First-principles data

SevenNet-l3i5 (machine-learned potential) run on tetragonal InMoOF₂ in P4/mmm, tetragonal finished: lowest optical phonon at the zone centre (negative if imaginary) = -128.6 cm⁻¹
DFT (PBEsol) run on rhombohedral SnGa₂CaO₆ in R3̄, rhombohedral finished: shear modulus (Hill average) = 59.48 GPa, Young's modulus (Hill average) = 152.1 GPa, elastic constant C11 = 279.8 GPa, elastic constant C12 = 102.3 GPa, elastic constant C13 = 48.12 GPa, elastic constant C33 = 145.3 GPa
DFT (r2SCAN) run on La4GaN2 in Cmcm finished: electrons per atom (filled shells, Ga 4p) = 2.1, band centre from the Fermi level (filled shells, Ga 4p) = -0.96 eV, electrons per atom (filled shells, N 2p) = 4.0, band centre from the Fermi level (filled shells, N 2p) = -2.76 eV
GW (G0W0 from PBEsol) run on C7H6Bi2 in P21 finished: computed smallest direct gap = 2.459 eV
DFT (r2SCAN) run on tetragonal NiMg₂CaBa in P4/mmm, tetragonal finished: volume = 28.9 Å³/atom
r²SCAN with HSE06 band edges run on 2H delafossite AlCuO₂, V(Al), under the most favorable growth conditions for the defect (remark: further charges may be stable) finished: formation energy with Fermi level in mid gap = 2.09 eV
DFT (PBEsol) run on BaIrPdO6 in P312, -0.8% biaxial strain in the (0001) plane finished: volume = 14.8 Å³/atom
r²SCAN+U run on Na2NiO3 in Fddd finished: hole mass (along c) = 10 m_e, hole mass (along b) = 11 m_e, hole mass (along a) = 16 m_e
MACE-MPA-0 (machine-learned potential) run on cubic NbTaPbBaO₆ in F4̄3m, cubic finished: volume = 14.1 Å³/atom
hybrid DFT (HSE06) run on rhombohedral VCr₂GaO₆ in R3, rhombohedral finished: sizes of the largest moments within atomic spheres (Cr) = 2.45 μB, sizes of the largest moments within atomic spheres (V) = 1.52 μB
DFT (r2SCAN) run on monoclinic Zn₄Ni₂Y₃ in C2/m, monoclinic finished: permittivity at 633 nm (ε1) = -9.1, permittivity at 633 nm (ε2) = 14
DFT (r2SCAN) run on tetragonal In₂Au₂AgMg₅ in P4/mbm, tetragonal finished: volume = 20.9 Å³/atom
r²SCAN+rVV10 run on orthorhombic NaCs₂GeSb₂ in Ibam, orthorhombic finished: daylight through a 10 nm film = 43 %, width of hyperbolic range = 0.41 eV, mean interband ε2 from 800 to 2500 nm = 2.2
r²SCAN+rVV10 and r²SCAN run on As2SeS2 in P21/c finished: electron Frohlich coupling = 0.691, electron polaron binding = 18 meV, electron polaron mass = 0.66 m_e, mean longitudinal polar phonon = 26 meV
r²SCAN with spin–orbit coupling run on inverse Heusler RuFe₂Ge finished: spin magnetisation = 1.26 T
DFT (r2SCAN) run on monoclinic GaIn₄Mg₃ in C2/m, monoclinic finished: interband ε2 (3 eV) = 6.3, interband ε2 (5 eV) = 1.4
hybrid DFT (HSE06) run on tetragonal K₂SeCl₄ in I4/mmm, tetragonal finished: computed least direct gap = 3.38 eV, computed band gap with spin-orbit coupling = 3.31 eV
r²SCAN with HSE06 band edges run on orthorhombic Ga₂S₃ in Imm2, orthorhombic, O(S), 2a site at (0, 0, 0.24) finished: emission width at 300 K (hole capture at charge -2) = 0.53 eV
DFT (r2SCAN) run on orthorhombic AgLiS in Cmme, orthorhombic finished: volume = 19.0 Å³/atom
DFT (r2SCAN) run on orthorhombic NiGd₃Si₂ in Pnma, orthorhombic finished: states at the Fermi level per eV per atom of its element (Gd 5d) = 0.51, states at the Fermi level per eV per atom of its element (Gd 4f) = 0.016, states at the Fermi level per eV per atom of its element (Ni 3d) = 0.50, states at the Fermi level per eV per atom of its element (Si 3p) = 0.25
r²SCAN with spin–orbit coupling run on triclinic MoSr₂O₅ in P1, triclinic finished: valence spin splitting = 0.00 meV, conduction spin splitting = 7 meV, conduction spin splitting coefficient α = 0.07 eV Å
DFT (r2SCAN) run on orthorhombic IrCa₂O₄ in Pbca, orthorhombic finished: electrons per atom (filled shells, Ir 5d) = 6.7, band centre from the valence band top (filled shells, Ir 5d) = -3.51 eV, electrons per atom (filled shells, O 2p) = 5.1, band centre from the valence band top (filled shells, O 2p) = -3.80 eV
DFT (r2SCAN) run on Rh5Zn2InB2 in P4/mbm finished: plasma frequency = 4.12 eV, rms Fermi velocity = 5.71 ×10⁵ m/s, resistivity times mean free path = 17.2 ×10⁻¹⁶ Ω m², lowest plasma frequency = 3.14 eV, highest plasma frequency = 5.59 eV, resistivity times mean free path along best axis = 9.43 ×10⁻¹⁶ Ω m²
linear response in r²SCAN run on orthorhombic Ti₆SiC₄ in Cmcm, orthorhombic finished: electron-phonon coupling λ = 0.23
DFT (r2SCAN) run on monoclinic Au₂CuF₁₂ in C2/c, monoclinic finished: computed band gap = 0.72 eV
PET-OMAD-S+D3(BJ) (machine-learned potential) run on triclinic As₃P in P1̄, triclinic finished: lowest optical phonon at the zone centre (negative if imaginary) = 66.28 cm⁻¹
DFT (r2SCAN) run on orthorhombic SnP₂N₄ in Cmm2, orthorhombic, for T = 300 K finished: frequency below which heat is carried (50%) = 52 cm-1, frequency below which heat is carried (90%) = 140 cm-1
r²SCAN+D3(BJ) run on NbI5 in P-1, at 8 GPa finished: hole mass (harmonic mean over directions) = 0.306 m_e
DFT (r2SCAN) run on tetragonal Pd₆As in P4/mmm, tetragonal finished: work of adhesion to MgO(001) by r2SCAN = 0.59 J/m²
r²SCAN shifted to the HSE06 gap run on orthorhombic SrTeO₄ in Pbcn, orthorhombic finished: onset of direct absorption at 1 per μm = 4.91 eV, computed onset above band gap = 0.59 eV, onset of direct absorption at 10 per μm = 5.40 eV, direct absorption at 589 nm = 0.00 per μm, efficiency of an ideal solar cell 0.5 μm thick by direct absorption = 0.0 %
DFT (r2SCAN) run on MgRuZn4 in Immm finished: mean interband ε2 from 800 to 2500 nm = 19
r²SCAN with HSE06 band edges run on BGO (Bi₄Ge₃O₁₂), Bi(Ge) finished: zero phonon line (hole capture at charge -3) = 3.22 eV, relaxation energy (hole capture at charge -3) = 0.92 eV, mean phonon energy (hole capture at charge -3) = 41 meV, classical barrier to nonradiative capture (hole capture at charge -3) = 1.44 eV, emission peak if radiative (hole capture at charge -3) = 2.30 eV, emission width at 300 K (hole capture at charge -3) = 0.56 eV